Calculated properties

Compound & Space group & Functional & Energy of mixing from MgCuVO4 and MgLiVO4 in the Cmcm structure [meV/atom] \\
\hline
CuLiMg₂O₈V₂ & Amm2 & RPA@r²SCAN & 4.319 \\